Calculated properties

intermetallic TiW4 [I4/m, No. 87]; PET-OMat-S (machine-learned potential); cell volume (Z = 2): 160.8 Å³
tetragonal CsPb2Br5; PBE+D3; unit cell volume (Z = 4): 1089 Å³; volume per atom: 34.03 Å³
GaO [Pbca]; r2SCAN+rVV10; volume of the unit cell (Z = 8): 225.8 Å³
PbSnSbCl [Amm2]; PBEsol; unit cell volume (Z = 2): 233.7 Å³